DFT results

Q: What does DFT-r2SCAN give for Ba4Sr4Ca5 (I4/m)?
A: The formation energy from the elements is 0.01 eV/atom.

Task: estimate the DFT-r2SCAN result for BaSr$_4$Al$_5$Sn (No. 187).
Answer: cell volume per atom 29.8 Å^3/atom

Task: estimate the DFT-HSE06 result for ordered Si$_{0.5}$Ge$_{0.125}$Sn$_{0.375}$ (No. 25) ((010) in-plane biaxial strain of +1.6%).
Answer: cell volume per atom 26.1 Å^3/atom

Q: What does r2SCAN shifted to the HSE06 gap give for Ag$_2$Cr$_2$PS$_6$ (No. 12)?
A: The n$_∞$ is 3.17, the high-frequency dielectric constant is 10.0, the real part of the complex refractive index at 589 nm is 3.52, the long-wavelength Δn is 0.343, the refractive-index anisotropy at 589 nm is 0.758 and the direct absorption onset at α = 1 μm⁻¹ is 1.16 eV.

Task: estimate the r2SCAN + spin-orbit coupling result for FeNi4Pt (Cmmm).
Answer: magnetic anisotropy constant K 2.82 MJ/m³, MAE 0.25 meV per magnetic atom, magnetocrystalline anisotropy field μ₀H_A 6.5 T, magnetic hardness parameter κ 1.71, theoretical maximum energy product 241 kJ/m³ and magnetization due to electron spin 1.10 T

Q: What does r2SCAN+rVV10 give for the TiC (100)–monolayer Bi$_2$Te$_3$ interface?
A: The unrelaxed work of separation W$_{sep}$ is 0.429 J/m2, the vertical separation d$_z$ at the interface is 3.084 angstrom, the WF of the contact is 4.612 eV and the change in E$_{vac}$ after adding the 2D layer is -0.031 eV.

Q: What does DFT-r2SCAN give for MgZn4Se5 (R-3m)?
A: The cell volume per atom is 19.1 Å^3/atom.

Q: What does DFT-r2SCAN give for Li$_6$MoN$_4$ (No. 137)?
A: The bulk modulus divided by modulus of rigidity is 1.23, the longitudinal acoustic velocity is 7.88 km/s, the sound velocity v$_T$ (shear mode) is 4.92 km/s, the Debye velocity is 5.42 km/s, the Debye temperature θ$_D$ is 756 K and the κ$_{min}$ is 2.2 W m-1 K-1.